Computed values

At the HSE06 hybrid DFT level, GdAgSi [P-62m] shows a N(E) within ~0.4 eV of EF of 0.144 states/eV per atom, a spin polarisation near the Fermi level of 1.81 % and a max. atomic spin moment ms of 7.087 Bohr magnetons.

At the HSE06 hybrid DFT level, CaGe [Cmcm] (biaxial ε∥ = -3%, (001) plane) shows a lowest ω_opt(Γ) (< 0 if imaginary) of 101.9 cm-1.

According to HSE06 hybrid DFT, PbCdSiS4 [Ama2] has a theoretical band-gap energy of 3.22 eV.

At the r2SCAN meta-GGA level, VFeRu2 [Fm-3m] shows an elastic stiffness C11 of 414 GPa, an elastic stiffness C12 of 176 GPa and an elastic stiffness C44 of 130 GPa.

At the r2SCAN meta-GGA level, Mg2AuBi [P4/mmm] shows a CIELAB lightness L* of 91, a CIE a* of 1, a b* value of 11 and a CIELAB chroma C* of 11.

According to r2SCAN+U, Mg30AlVO32 [P4/mmm] has a cell volume per atom of 9.4 A^3/atom.

According to r2SCAN and r2SCAN+rVV10, MgCdTe2 [Pm] (remark: signs depend on the cell's orientation) has a purely electronic Pockels coefficient r33 of -3.37 pm/V, a purely electronic Pockels coefficient r62 of -2.10 pm/V, a purely electronic Pockels coefficient r21 of -1.88 pm/V, a purely electronic Pockels coefficient r42 of 1.83 pm/V, a purely electronic Pockels coefficient r23 of 1.75 pm/V and a purely electronic Pockels coefficient r11 of 0.96 pm/V.

According to EAM (force field), hcp Ag [P63/mmc] (under +6.75% shear between [0001] and [11-20]) has a lowest ω_opt(Γ) (< 0 if imaginary) of 70.97 cm-1.

At the r2SCAN meta-GGA level, Sr2Rh5Sn4 [Fmmm] shows a 400–700 nm absorption cross section per volume of a sphere in water in the small-particle limit of 23 μm²/μm³ and a 700–1350 nm absorption cross section per volume of a sphere in water in the small-particle limit of 5.2 μm²/μm³.

According to r2SCAN with HSE06 band edges, Ti vacancy in half-Heusler TiPtGe [F-43m] has a no. of unpaired e⁻ (charge +2) of 0.00, a no. of unpaired e⁻ (charge +1) of 1, a no. of unpaired e⁻ (charge 0) of 0.00, a no. of unpaired e⁻ (charge -1) of 1, a no. of unpaired e⁻ (charge -2) of 2 and a no. of unpaired e⁻ (charge -3) of 1.

According to HSE06 hybrid DFT, a random solid solution of Gd2Ti1.5Ru0.5O7 [Fd-3m] has a theoretical band-gap energy of 1.97 eV.

According to r2SCAN+rVV10, tetragonal SnF4(001) on tetragonal Ga2AsP(001) [zincblende (100)] has a work of separation of 0.566 J/m2, a shortest film–substrate distance of 2.08 Å and an interfacial dipole shift of 1.77 eV.

According to r2SCAN+rVV10, amorphous Al47Y27Si26 oxynitride with 31% N (remark: a learned potential made the glass) has a density ρ of 3.673 g cm⁻³, an E-modulus of 132.907 GPa, an avg. CN of cations of 4.718, a bond length averaged over all bonds of 1.977 Å and an E_form of -2.693 eV atom⁻¹.

At the r2SCAN meta-GGA level, IrSbSe [P21/c] shows a density ρ of 10.41 g cm⁻³, a mean nearest-neighbour (NN) spacing of 2.551 Å, a unit cell dimension a of 6.443 Å, a unit cell dimension b of 6.228 Å, a cell length c of 6.440 Å and a lattice parameter β (conventional cell) of 104.1 °. In the lab, IrSbSe (pyrite type, P213) shows a density of 11.04 g/cm³ (298 K, ordered, X-ray density).

According to r2SCAN meta-GGA, ScHf2Pd2 [P4/mbm] has a Hf quadrupolar coupling magnitude of 867 MHz, a frequency of the uppermost Hf NQR line of 185 MHz, a zz component of the Pd electric-field-gradient tensor in its principal axis system of 13.0 ×10²¹ V/m², a ηQ(Pd) of 0.04, a Pd quadrupolar coupling magnitude of 207 MHz and a frequency of the uppermost Pd NQR line of 62.1 MHz.

At the r2SCAN meta-GGA level, LaP3O9 [C2221] (remark: signs depend on the cell's orientation) shows a r63^ion of 0.98 pm/V, a r41^ion of 0.42 pm/V and a r52^ion of 0.12 pm/V.